NiRuIr in Imm2 by r2SCAN → computed band gap E_g 0.00 eV
orthorhombic MgGa2Te4 in Pmn2_1, no. 31 by r2SCAN+rVV10 → computed band gap E_g 1.07 eV
cristobalite-type boron phosphate, biaxial ε_∥ = +1%, (110) plane by HSE06@PBE → computed band gap E_g 9.47 eV
sphalerite zinc selenide by LDA → computed band gap E_g 1.10 eV; vs experimental value: band gap 2.8 eV (bulk)
monoclinic AlInGa4N6 in Cm, no. 8 by HSE06@PBE → computed band gap E_g 2.69 eV
orthorhombic K3InP2 in Ibam, no. 72 by HSE06 → computed band gap E_g 1.63 eV
L12 scandium trialuminide(111) surface, 14.1 Å thick film by PBEsol → computed band gap E_g 0.00 eV
γ-InSe in R3m by DD-RSH-CAM with spin-orbit coupling → computed band gap E_g 1.44 eV; vs experimental value: band gap 1.25 eV (γ, single crystal, 298 K, PL peak energy, exfoliated multilayer flake about 20 nm thick, photoluminescence)